When TbBa₂SbO₆ in Fm3̄m, no. 225 is calculated with DFT-LDA, the net moment is 0.60 μB/atom.
We ran r2SCAN+rVV10 on a-Ti₀.₄₂Te₀.₅₈O₂ (remark: a learned potential made the glass) and found that its electronic dielectric constant is 4.89 and its static dielectric constant is 23.4.
We ran r2SCAN meta-GGA on Ru₃CrTa₄ in P4/mmm, no. 123 and found that its magnetisation is 0.048 T and its spin polarisation at Fermi level is 39 %.
When FeSbO₄ (iron antimonate) in Cmmm, no. 65 is calculated with LDA+U, the largest spin moment on one atom is 4.297 μB.
When PtSrSO₆ in P312, no. 149 is calculated with r2SCAN+D3(BJ)-ATM, the energy of formation is -1.48 eV/atom.
When ScB₂C₂ in Pbam, no. 55 is calculated with r2SCAN meta-GGA, the rms displacement along one axis at 298 K (Sc) is 0.060 Å, the rms displacement along one axis at 298 K (B) is 0.060 Å and the rms displacement along one axis at 298 K (C) is 0.060 Å.
We ran r2SCAN+rVV10 on AlGaTeS in P3m1, no. 156 and found that its layer step in vacuum level is 0.30 eV, its layer thickness between outermost nuclei is 4.73 Å, its layer strain when freed is -0.2 %, its layer spacing in the crystal is 8.16 Å and its shortest contact between layers is 4.10 Å.
We ran r2SCAN meta-GGA on InBi₂S₄ in Pbam, no. 55 and found that its energy of formation is -0.41 eV/atom.
We ran DFT (PBEsol) on a (10-10) film of YNb2B6 (about 14 Å thick ({11-20} on the underlying hexagonal axes), with V for the outermost Nb) and found that its mean distance to the nearest neighbour is 1.986 Å, its height between the outermost atoms is 12.51 Å and its distance from a replaced site to the nearest atom of the rest of the film is 2.341 Å.
We ran r2SCAN meta-GGA on SnGa₂Ag₉ in P4/mmm, no. 123 and found that its states at Fermi level with spin-orbit coupling is 0.31 per eV per atom.
When conduction electrons in HoCsS₂ in R3̄m, no. 166 is calculated with r2SCAN+SOC, the Seebeck coefficient at 300 K (doping 1e+18 per cm³) is -511 μV/K, the Seebeck coefficient at 300 K (doping 1e+19 per cm³) is -315 μV/K, the Seebeck coefficient at 300 K (doping 1e+20 per cm³) is -137 μV/K and the Seebeck coefficient at 300 K (doping 1e+21 per cm³) is -36 μV/K.
When CuLa₃O₆ in P2/m, no. 10 is calculated with r2SCAN meta-GGA, the energy of formation is -2.97 eV/atom.